Computed values

Cs2NaBiCl6 (Fm-3m)
functional: r2SCAN+rVV10
bulk modulus B0: 24 GPa

KSi2P3 (C2/c), Ge-on-P substitution (Ge(P)), site 8f at 0.13 0.19 0.32
functional: r2SCAN with HSE06 band edges
unpaired electron number in the q = +1 state: 0.00
unpaired electron number in the q = 0 state: 1
unpaired electron number in the q = -1 state: 0.00

YMgNi (Pmma)
functional: r2SCAN meta-GGA
resistivity–mean free path product along the worst axis: 34.0 ×10⁻¹⁶ Ω m²

TlBiSe2 (R-3m)
functional: HSE06 hybrid DFT
remark: without spin-orbit coupling
theoretical band gap Eg: 0.60 eV